First-principles data

formula; space group; functional; remark; result
Fe8Al2Si; R-3m; r²SCAN; -; net moment per formula unit 18.66 μB
thallous dichromate (Tl2Cr2O7); C2/c; r2SCAN+rVV10; -; net moment 0.00 μB/formula unit
EuIr2As2; I4/mmm; PBE; -; net magnetic moment per f.u. 0.00 μ_B
YCo4Sn3Sb9; R3; r2SCAN+rVV10; -; magnetic moment 0.00 μB/formula unit
Al6Am4O12Te; I-43m; r²SCAN; -; net magnetic moment 28.00 μB/formula unit
B2 iron rhodium; Pm-3m; PBEsol; -; net magnetic moment per f.u. 4.2 μ_B
Y2TiVO6; P2_1/c; PBE; -; magnetic moment 0.00 μB/formula unit
LaPtCu; Pnma; r²SCAN; -; total spin moment 0.00 μB per formula unit
NbClF3; C2/m; r2SCAN+rVV10; -; net magnetic moment per f.u. 0.00 μ_B
Zr3B5C; P-62m; r²SCAN; -; magnetic moment per formula unit 0.00 μB
Fe4Ni5Al10; I4/m; PBEsol; -; net moment 0.00 μB/formula unit
SmTmO3; Pnma; r2SCAN+rVV10; 4f moments left out; net magnetic moment 0.00 μB/formula unit
Li3CuF6; Pna2_1; LDA+U; -; total spin moment 2.0 μB/formula unit
scacchite (manganous chloride); R-3m; rev-vdW-DF2; not the ground state; net magnetic moment 5.00 μB per formula unit
Ruddlesden-Popper Sr3Hf2O7; Cmc2_1; r²SCAN; -; magnetic moment 0.00 μB per formula unit
silver astatide (AgAt); Fm-3m; r2SCAN+rVV10; -; M_tot 0.00 μB per formula unit